{"formula": "MgIn2SiN4", "sg": "I-42m", "xc": "MACE-MPA-0+D3(BJ) (machine-learned potential)", "volume of the unit cell (Z = 2) [Å³]": 206.0}
{"formula": "ordered Al₀.₅Ga₀.₅P₀.₅Sb₀.₅", "sg": "Pmc2₁", "xc": "PET-MAD-S 1.6 (machine-learned potential)", "unit cell volume [Å³]": 195.9, "number of atoms in the cell": 8, "volume per atom [Å³]": 24.49}
{"formula": "GeSi3", "sg": "P-4m2", "xc": "r²SCAN", "conventional cell volume [Å³]": 82.75, "number of atoms in the cell": 4}
{"formula": "Sc₃Au₄Ga₇ intermetallic", "sg": "C2/m", "xc": "r²SCAN", "cell volume (28 atoms) [Å³]": 498.4}
{"formula": "lithium copper silicide (LiCu₃Si)", "sg": "Cmcm", "xc": "r²SCAN", "cell volume [Å³]": 230.6, "number of formula units Z": 4}
{"formula": "LaIr2", "sg": "Fd-3m", "xc": "r²SCAN", "unit-cell volume [Å³]": 457.0, "number of formula units Z": 8}
{"formula": "Y3AuZn2Al2Ga", "sg": "Amm2", "xc": "GGA-PBEsol", "volume of the unit cell [Å³]": 353.8, "number of atoms in the cell": 18}
{"formula": "rubidium sodium bismuth fluoride (Rb₂NaBiF₆)", "sg": "P2₁/c", "xc": "r²SCAN", "unit cell volume [Å³]": 361.2, "number of atoms in the cell": 20}
{"formula": "hafnium vanadium oxide (HfVO₄)", "sg": "P2/c", "xc": "r2SCAN+U", "cell volume V (Z = 2) [Å³]": 123.2}
{"formula": "L10 manganese aluminum", "xc": "r²SCAN", "unit-cell volume [Å³]": 27.78, "number of atoms in the cell": 2}
{"formula": "tantalum telluride (Ta₃Te₅)", "sg": "C2/m", "xc": "r2SCAN+rVV10", "cell volume V [Å³]": 2556, "number of formula units Z": 12}
{"formula": "SrZnIn intermetallic", "sg": "C2/m", "xc": "GGA-PBEsol", "conventional cell volume [Å³]": 307.0, "number of atoms in the cell": 12}
{"formula": "rubidium magnesium titanium bromide (RbMgTiBr₆)", "sg": "C2/c", "xc": "r2SCAN+U+rVV10", "unit-cell volume [Å³]": 1203, "number of atoms in the cell": 36, "volume per atom [Å³]": 33.42}
{"formula": "Ba2Sm2ZnNiMnFeO10", "sg": "P-4m2", "xc": "r2SCANh", "unit cell volume (36 atoms) [Å³]": 466.9}
{"formula": "magnesium plutonium bromide (MgPu₂Br₆)", "sg": "C2/m", "xc": "r2SCAN+rVV10", "cell volume V (Z = 2) [Å³]": 548.8}
{"formula": "cesium zinc phosphate (CsZnPO₄)", "sg": "Pnma", "xc": "r²SCAN", "cell volume V (Z = 4) [Å³]": 472.9}